First-principles data

## monoclinic Ca5Au2 [#15]
r2SCAN meta-GGA results
phonon-limited resistivity at 300 K along the most conductive direction (r2SCAN): 33.08 micro-ohm cm

## cubic CaIrAs [#198]
r2SCAN meta-GGA results
phonon-limited resistivity at 300 K along the most conductive direction (r2SCAN): 43.48 micro-ohm cm
resistivity anisotropy ρ_max/ρ_min (r2SCAN): 1.00
electrical resistivity due to phonon scattering at 77 K, calculated with Ziman's formula and the r2SCAN functional: 8.19 micro-ohm cm
temperature coefficient of the phonon-limited resistivity at 300 K in r2SCAN: 0.354 % per K
Drude relaxation time at 300 K (r2SCAN): 15.8 fs
plasma energy ħω_p (r2SCAN): 2.67 eV